[DFT (r2SCAN)] SrCaHg6 (P-6m2): volume of the unit cell (8 atoms) = 207.8 Å³, volume per atom = 25.97 Å³
[r2SCAN+D3(BJ)] Ga7AlSe5S3 (P3m1): volume of the unit cell = 373.8 Å³, number of formula units Z = 1
[DFT (r2SCAN)] YNiBeSi2 (I-4m2): cell volume (Z = 2) = 145.2 Å³, volume per atom = 14.52 Å³
[DFT (r2SCAN)] Ta4FeGe (P4/mcc, No. 124): volume of the unit cell (12 atoms) = 196.0 Å³, volume per atom = 16.33 Å³
[r2SCAN+D3(BJ)] HfPbSe3Te (P3m1, No. 156): unit-cell volume (6 atoms) = 167.9 Å³
[optB86b-vdW] NaMnF3 (Pnma): volume of the conventional unit cell (20 atoms) = 254.2 Å³
[DFT (r2SCAN)] SnGeO4 (P2_1/c, No. 14): volume of the conventional unit cell = 127.9 Å³, number of formula units Z = 2
[hybrid DFT (HSE06)] Cs3NaSe4 (Immm, No. 71): unit cell volume = 645.5 Å³, number of formula units Z = 2
[r2SCAN+rVV10] Lu2PtI2 (R-3m, No. 166): cell volume (hexagonal axes, 15 atoms) = 453.4 Å³
[DFT-PBEsol] Ge7C (Cm, No. 8): cell volume (16 atoms) = 315.7 Å³, volume per atom = 19.73 Å³
[PBE+U] CaNiV3O10 (P-1, No. 2): conventional cell volume = 392.4 Å³, number of atoms in the cell = 30, volume per atom = 13.08 Å³
[PBE+D3] GaTe (P6_3mc, No. 186): unit cell volume (16 atoms) = 496.1 Å³
[PET-MAD-S 1.6 (machine-learned potential)] RuNi2Si6 (Immm, No. 71): volume of the unit cell = 244.6 Å³, number of atoms in the cell = 18
[r2SCAN+rVV10] LiCuSi4P6 (Cm, No. 8): unit cell volume = 436.4 Å³, number of formula units Z = 2
[HSE06+D3] InSnAsSe (R3m): unit-cell volume (hexagonal axes, Z = 3) = 351.6 Å³
[DFT (LDA)] CaPbSn2Se6 (P4/mmm, No. 123): cell volume (Z = 1) = 285.0 Å³
[r2SCAN+U+rVV10] WReCl7 (C2/m, No. 12): conventional cell volume = 872.6 Å³, number of formula units Z = 4
[DFT (r2SCAN)] AuIn2Ga2 (P4/mbm, No. 127): unit-cell volume = 213.1 Å³, number of formula units Z = 2
[DFT (r2SCAN)] W3Mo4 (I4/mmm, No. 139): volume of the unit cell (Z = 2) = 220.8 Å³
[DFT (r2SCAN)] ZrCuZn5 (P4/mmm, No. 123): unit-cell volume (Z = 1) = 110.4 Å³
[MACE-MPA-0 (machine-learned potential)] Sn4Ge10SiC (P1, No. 1): cell volume (16 atoms) = 388.1 Å³, volume per atom = 24.25 Å³
[MACE-MPA-0 (machine-learned potential)] Ga3AuO6 (P-1): unit cell volume = 114.5 Å³, number of formula units Z = 1
[MACE-MPA-0 (machine-learned potential)] K2NiO2 (I4/mmm, No. 139): unit cell volume (10 atoms) = 213.3 Å³, volume per atom = 21.33 Å³
[DFT (LDA)] TaAsI (P-6m2, No. 187): cell volume = 131.6 Å³, number of atoms in the cell = 6
[r2SCAN+D3(BJ)] LiS (Fm-3m, No. 225): cell volume V = 122.8 Å³, number of atoms in the cell = 8, volume per atom = 15.35 Å³
[DFT (r2SCAN)] ordered SrPbSi0.75Ge0.25 (Pm, No. 6): conventional cell volume = 348.2 Å³, number of atoms in the cell = 12
[DFT (r2SCAN)] GeO2 (Pnma, No. 62): volume of the conventional unit cell = 121.0 Å³, number of atoms in the cell = 12, volume per atom = 10.08 Å³
[DFT (LDA)] Zn4Cu3Ag (R-3m): unit-cell volume (hexagonal axes, 24 atoms) = 307.5 Å³
[HSE06+D3] ScSbTe3 (R3m, No. 160): volume of the unit cell (hexagonal axes, Z = 3) = 434.2 Å³
[DFT-PBEsol] ordered Cs0.5Rb0.5SrSb (P4mm, No. 99): volume of the conventional unit cell (6 atoms) = 271.6 Å³, volume per atom = 45.26 Å³
[SevenNet-0 (machine-learned potential)] Cs2AgBiCl6 double perovskite (Fm-3m, No. 225): unit cell volume = 1316 Å³, number of formula units Z = 4
[vdW-DF-C09] FeTi2S3Se (Cm, No. 8): unit cell volume (14 atoms) = 217.2 Å³, volume per atom = 15.52 Å³